Computed values

Formula  Symmetry  Theory  Energy above hull (E_hull) [meV per atom]  Cohesive energy per atom [eV atom⁻¹]  Density of states at the Fermi level [per eV per atom]  Bare electronic specific heat coefficient γ [mJ/(mol K²)]  Crystal density [g/cm^3]
Ti5NbMn4  No. 123  DFT (r2SCAN)  19  4.36  0.86  20.3  6.36
V3Ru2Rh  No. 123  DFT (r2SCAN)  64  5.64  1.08  15.18  9.31